Simulation summary

Within RPBE, the (001) surface of LaCuBi2 in P4/nmm is found to have a hydrogen adsorption energy calculated with the RPBE functional of 0.15 eV, a CH3 adsorption energy using the revised PBE functional of Hammer, Hansen and Nørskov of 0.93 eV and a H adsorption energy minus CH3 adsorption energy (RPBE) of -0.77 eV.